* CdHg4SSe4 [Imm2, no. 44]: SevenNet-l3i5 (machine-learned potential) polycrystalline shear modulus in the Voigt-Reuss-Hill approximation 12.99 GPa, Young's modulus (Voigt–Reuss–Hill average) 35.56 GPa, Poisson's ratio (Hill) 0.369, longitudinal sound speed in the polycrystalline material 2.986 km/s, S-wave velocity of the polycrystalline material 1.361 km/s, elastic-constant Debye temperature T_D 147.2 K
* ZrSnO4 [Cmmm], electrons: r2SCAN + spin-orbit coupling thermoelectric power at 600 K and a carrier density of 1e+18 cm⁻³ -470 uV/K, thermoelectric power at 600 K and a carrier density of 1e+19 cm⁻³ -275 uV/K, thermoelectric power at 600 K and a carrier density of 1e+20 cm⁻³ -109 uV/K
* C14H14N2O [P-1, no. 2]: r2SCAN+rVV10 K_0 12 GPa
* Y2AgSn [Fm-3m]: r2SCAN-L formation energy -0.52 eV per atom
* NbNi2Te2Se [P2_1/m, no. 11], sheet, 2 layers: r2SCAN+D3(BJ) average DOS within approximately ±0.2 eV of the Fermi level 0.436 states/eV per atom
* C6H8BrNO [P2_1/c, no. 14]: r2SCAN+rVV10 band-gap shift per unit pressure -116 meV/GPa, computed band gap volume deformation potential 1.92 eV, computed logarithmic volume derivative of the minimum direct bandgap 1.50 eV, bulk modulus 16.6 GPa
* GaHfSbO6 [P321, no. 150]: r2SCAN+rVV10 formation energy -2.51 eV per atom
* SrGa2(P2O7)2 [P-1, no. 2]: r2SCAN rms displacement u_rms of Sr along [100] at T = 298 K 0.143 Å, rms vibrational amplitude of Sr in the b direction at 298 K 0.084 Å, rms displacement of Sr along c at 298 K 0.111 Å, rms displacement u_rms of Ga along [100] at T = 298 K 0.066 Å, rms vibrational amplitude of Ga in the b direction at 298 K 0.068 Å, rms displacement of Ga along c at 298 K 0.069 Å
* Mg2AuN [R-3m]: r2SCAN computed SOC-corrected band gap 0.00 eV
* Sr3Zn3Si2Ge [R32, no. 155]: PET-OMat-S (machine-learned potential) average volume per atom 24.6 Å³ per atom
* PdNi7 [P4/mmm]: MS-PBEl average DOS within approximately ±0.4 eV of the Fermi level 1.143 states/eV per atom, spin polarization around the Fermi energy -70.59 %, maximum atom-resolved spin moment 0.810 μB
* Mg3ZnO4 [Pm-3m, no. 221]: r2SCAN (remark: without LO-TO splitting) ω_max(Γ) 534 cm-1